First-principles data

According to GFN1-xTB (tight binding), CoNi2Si3 (space group P4/mmm) (remark: doubtful: it relaxed to a cell whose proportions differ from the given one's by over 8%) has a volume of the unit cell (6 atoms) of 72.35 Å³ and a volume per atom of 12.06 Å³.
At the SevenNet-l3i5+D3(BJ) (machine-learned potential) level, WSSe (space group R3m) shows a volume of the unit cell (hexagonal axes) of 163.5 Å³ and a number of formula units Z of 3.
According to r²SCAN, K2In3 (space group I4/mmm) has a volume of the unit cell (20 atoms) of 716.2 Å³.
According to GGA-PBEsol, Al4SnO8 (space group C2/m) has a volume of the unit cell of 276.2 Å³ and a number of formula units Z of 2.
At the PET-OMat-S (machine-learned potential) level, Ni2PtB3 (space group C2/m) shows a volume of the unit cell (24 atoms) of 236.3 Å³.
At the r²SCAN level, ScCoGa4 (space group Cmcm) shows a volume of the unit cell (Z = 4) of 376.1 Å³ and a volume per atom of 15.67 Å³.
According to r²SCAN, BaPdUO6 (space group P-31c) has a volume of the unit cell (Z = 2) of 295.9 Å³.
At the PET-OMat-S (machine-learned potential) level, Pb2Sn2Se2STe (space group Pmm2) shows a volume of the unit cell (8 atoms) of 236.3 Å³ and a volume per atom of 29.53 Å³.
According to r²SCAN, BaPbZr2O6 (space group Pmm2) has a volume of the unit cell of 148.0 Å³, a number of formula units Z of 1 and a volume per atom of 14.80 Å³.
According to PET-MAD-S 1.6 (machine-learned potential), Ti2Si3C5 (space group R3m) has a volume of the unit cell (hexagonal axes, Z = 3) of 342.9 Å³ and a volume per atom of 11.43 Å³.
At the WC level, β-quartz silica shows a volume of the unit cell of 124.2 Å³ and a number of formula units Z of 3.
According to r²SCAN, RbCd4Bi3 (space group P4/mmm) has a volume of the unit cell of 266.6 Å³ and a number of atoms in the cell of 8.